With r2SCAN, we obtain for lead magnesium oxide (PbMg$_6$O$_8$) in Fm$\bar{3}$m, #225 a r²SCAN energy gap without spin-orbit interaction of 2.92 eV.